Simulation summary

Within r²SCAN, NiSrSi<sub>2</sub> [R-3m] is found to have a cell volume V (hexagonal axes, Z = 3) of 227.2 Å³.

RhNaS<sub>2</sub> [R-3m] was studied in r²SCAN, where its volume of the conventional unit cell (hexagonal axes, 12 atoms) equals 211.7 Å³.

Within GGA-PBEsol, AlZr<sub>2</sub>N<sub>3</sub> [I4/mmm] is found to have a unit-cell volume of 130.6 Å³, a number of atoms in the cell of 12 and a volume per atom of 10.89 Å³.

Within r²SCAN, CoMnP<sub>4</sub> [P2<sub>1</sub>2<sub>1</sub>2] is found to have a unit cell volume of 153.2 Å³, a number of atoms in the cell of 12 and a volume per atom of 12.77 Å³.

Within r²SCAN, TaRhCoAl [P4mm] is found to have a unit cell volume (Z = 1) of 54.03 Å³.

Within LDA, alpha-FeSi<sub>2</sub> is found to have a conventional cell volume of 36.03 Å³, a number of formula units Z of 1 and a volume per atom of 12.01 Å³.

Within r²SCAN, CdAu<sub>2</sub>GeSe<sub>2</sub>Te<sub>2</sub> [Fmm2] is found to have a unit-cell volume of 921.6 Å³ and a number of atoms in the cell of 32.

Mg3PbO4 [I4mm] was studied in LDA, where its cell volume equals 254.2 Å³, its number of atoms in the cell equals 16 and its volume per atom equals 15.89 Å³.